Calculated properties

[r²SCAN] La2YRhPd2Sn3 [Amm2]: lanthanum electric field gradient (V_zz) = 6.50 ×10²¹ V/m², asymmetry parameter η of the La EFG tensor = 0.33, La NQCC (absolute value) = 32.4 MHz, position of the highest-frequency peak in the lanthanum NQR spectrum = 6.86 MHz, yttrium electric field gradient (V_zz) = 1.24 ×10²¹ V/m², asymmetry parameter η of the Y EFG tensor = 0.08
[linear response in r²SCAN] ordered Ba₀.₅Ca₀.₅Si₂ [#119], spin-orbit: if heavy: electron-phonon coupling strength = 0.44
[r²SCAN] PdRhZrMg [#216]: ε_2 at 0.5 eV excluding the intraband (Drude) term = 113, ε_2 at 0.75 eV excluding the intraband (Drude) term = 51, ε_2 at 1 eV excluding the intraband (Drude) term = 14, ε_2 at 1.25 eV excluding the intraband (Drude) term = 9.3, ε_2 at 1.5 eV excluding the intraband (Drude) term = 12, ε_2 at 2 eV excluding the intraband (Drude) term = 10
[r²SCAN] (100)-oriented W₂Ta₃SiB₂ surface [#108]: work function φ = 4.19 eV